Q: What does HSE06+D3 give for krypton in #194?
A: The unit cell volume (2 atoms) is 111.5 Å³ and the volume per atom is 55.77 Å³.

Task: estimate the rev-vdW-DF2 result for WV2S2Se4 in Cm.
Answer: unit cell volume 341.4 Å³, number of formula units Z 2 and volume per atom 18.97 Å³